Within r2SCAN+U, MoSnMnO6 (P42nm, no. 102) is found to have an electron occupation of the 4d subshell per molybdenum atom of 3.4, a mean energy of the filled molybdenum 4d states measured from the valence band edge of -4.46 eV, an electron occupation of the 2p subshell per oxygen atom of 5.0 and a mean energy of the filled oxygen 2p states measured from the valence band edge of -3.60 eV.

Rb2Tl2CdBr6 (C2/m) was studied in r2SCAN+rVV10, where its energy above the ground-state hull equals 62 meV per atom, its E_coh equals 2.82 eV/atom, its density equals 4.82 g/cc and its ΔE_f with SOC equals -1.281 eV/atom.

Within DFT (r2SCAN), Cu3Au-type Cu3Pd is found to have a bare intraband plasma frequency ħω_p of 7.17 eV, a Q_LSP (−ε′/ε″) at 633 nm of 0.67, a solar absorptance α_s (opaque) of 32 %, a visible light transmittance of a 10 nm film of 29 % and an absorptive part ε_2 of the interband dielectric function averaged from 800 to 2500 nm of 15.

Bi vacancy in Mg3BiN (Pm-3m) (in the growth that favours it most) was studied in r2SCAN with HSE06 band edges, where its formation energy at the VBM for charge state +3 equals 0.13 eV, its formation energy at the VBM for charge state +2 equals 0.16 eV, its formation energy at the VBM for charge state +1 equals 0.59 eV and its formation energy at the VBM for charge state 0 equals 1.85 eV.